Calculated properties

Within GGA-PBEsol, Ca2PbSn5 (space group Pmmm) is found to have a unit cell volume of 210.5 Å³, a number of atoms in the cell of 8 and a volume per atom of 26.32 Å³.